Computed values

## monoclinic VFeTe3 (No. 11)
r2SCAN+rVV10 results
number of 5p electrons per tellurium atom in filled states: 4.4
Te 5p-band center vs. E_F (occupied states): -2.97 eV

## CeSF (P4/nmm)
r2SCAN meta-GGA results
number of 5d electrons per cerium atom in filled states: 1.2
occupied Ce 5d band center relative to the valence band maximum: -4.26 eV
number of 4f electrons per cerium atom in filled states: 1.2
occupied Ce 4f band center relative to the valence band maximum: -0.43 eV
number of 3p electrons per sulfur atom in filled states: 4.6
occupied S 3p band center relative to the valence band maximum: -2.99 eV

## PdGa3 (Pnma)
r2SCAN meta-GGA results
number of 4d electrons per palladium atom in filled states: 9.2
Pd 4d-band center vs. E_F (occupied states): -4.41 eV
number of 4s electrons per gallium atom in filled states: 1.1
Ga 4s-band center vs. E_F (occupied states): -6.66 eV
number of 4p electrons per gallium atom in filled states: 2.0
Ga 4p-band center vs. E_F (occupied states): -4.23 eV

## G-phase Ni16Hf6Si7
r2SCAN meta-GGA results
number of 5d electrons per hafnium atom in filled states: 3.2
Hf 5d-band center vs. E_F (occupied states): -2.82 eV
number of 3d electrons per nickel atom in filled states: 8.9
Ni 3d-band center vs. E_F (occupied states): -2.41 eV
number of 3p electrons per silicon atom in filled states: 3.2
Si 3p-band center vs. E_F (occupied states): -4.49 eV

## orthorhombic InPdBa (No. 57)
r2SCAN meta-GGA results
number of 5p electrons per indium atom in filled states: 2.4
In 5p-band center vs. E_F (occupied states): -2.24 eV

## cubic NbInSrBaO6 (No. 216)
r2SCAN meta-GGA results
number of 4d electrons per niobium atom in filled states: 2.6
occupied Nb 4d band center relative to the valence band maximum: -3.36 eV
number of 2p electrons per oxygen atom in filled states: 5.1
occupied O 2p band center relative to the valence band maximum: -1.78 eV

## orthorhombic Sn6PdSr2 (No. 38)
r2SCAN meta-GGA results
number of 4d electrons per palladium atom in filled states: 9.4
Pd 4d-band center vs. E_F (occupied states): -3.36 eV
number of 5s electrons per tin atom in filled states: 1.5
Sn 5s-band center vs. E_F (occupied states): -7.14 eV
number of 5p electrons per tin atom in filled states: 2.8
Sn 5p-band center vs. E_F (occupied states): -2.40 eV

## monoclinic Ga3Cu7La2 (No. 10)
r2SCAN meta-GGA results
number of 5d electrons per lanthanum atom in filled states: 2.5
La 5d-band center vs. E_F (occupied states): -2.42 eV
number of 4f electrons per lanthanum atom in filled states: 0.2
La 4f-band center vs. E_F (occupied states): -2.12 eV
number of 3d electrons per copper atom in filled states: 9.7
Cu 3d-band center vs. E_F (occupied states): -3.16 eV

## monoclinic Mo4V (No. 12)
r2SCAN meta-GGA results
number of 3d electrons per vanadium atom in filled states: 3.8
V 3d-band center vs. E_F (occupied states): -1.77 eV
number of 4d electrons per molybdenum atom in filled states: 5.2
Mo 4d-band center vs. E_F (occupied states): -2.76 eV

## tetragonal PdNiCa2N (No. 123)
r2SCAN meta-GGA results
number of 3d electrons per nickel atom in filled states: 8.7
Ni 3d-band center vs. E_F (occupied states): -2.27 eV
number of 4d electrons per palladium atom in filled states: 9.7
Pd 4d-band center vs. E_F (occupied states): -2.40 eV
number of 2p electrons per nitrogen atom in filled states: 4.6
N 2p-band center vs. E_F (occupied states): -4.21 eV

## monoclinic RhNi6Ge (No. 12)
r2SCAN meta-GGA results
number of 3d electrons per nickel atom in filled states: 8.8
Ni 3d-band center vs. E_F (occupied states): -2.13 eV
number of 4d electrons per rhodium atom in filled states: 8.3
Rh 4d-band center vs. E_F (occupied states): -3.19 eV
number of 4s electrons per germanium atom in filled states: 1.5
Ge 4s-band center vs. E_F (occupied states): -10.12 eV

## monoclinic La4NBrCl4 (No. 12)
r2SCAN+rVV10 results
number of 5d electrons per lanthanum atom in filled states: 1.8
La 5d-band center vs. E_F (occupied states): -2.85 eV
number of 4f electrons per lanthanum atom in filled states: 0.2
La 4f-band center vs. E_F (occupied states): -3.04 eV
number of 2p electrons per nitrogen atom in filled states: 3.9
N 2p-band center vs. E_F (occupied states): -3.38 eV

## Ta5Nb2Ni6 (R-3m)
r2SCAN meta-GGA results
number of 5d electrons per tantalum atom in filled states: 4.1
Ta 5d-band center vs. E_F (occupied states): -2.52 eV
number of 4d electrons per niobium atom in filled states: 4.4
Nb 4d-band center vs. E_F (occupied states): -2.16 eV
number of 3d electrons per nickel atom in filled states: 8.7
Ni 3d-band center vs. E_F (occupied states): -2.47 eV

## tetragonal Ga4PdRu2 (No. 139)
r2SCAN meta-GGA results
number of 4p electrons per gallium atom in filled states: 2.0
Ga 4p-band center vs. E_F (occupied states): -4.29 eV

## K4SnCl6 (R-3c)
r2SCAN+rVV10 results
number of 3p electrons per potassium atom in filled states: 6.0
occupied K 3p band center relative to the valence band maximum: -12.93 eV
number of 5s electrons per tin atom in filled states: 1.9
occupied Sn 5s band center relative to the valence band maximum: -4.53 eV
number of 5p electrons per tin atom in filled states: 1.4
number of 3p electrons per chlorine atom in filled states: 5.7

## trigonal Zr4CP2N (No. 164)
r2SCAN meta-GGA results
number of 2p electrons per nitrogen atom in filled states: 4.1
N 2p-band center vs. E_F (occupied states): -4.86 eV